{"compound": "cubic CoS₂", "space_group": "Pa3̄", "method": "r2SCAN", "total spin moment [μB/formula unit]": 1.00}